Simulation summary

[PET-OMat-S (machine-learned potential)] dinickel silicide (space group Fm-3m): unit-cell volume (12 atoms) = 149.4 Å³
[DFT-r2SCAN] phosphorus oxynitride (space group I-4m2): volume of the conventional unit cell (Z = 8) = 323.8 Å³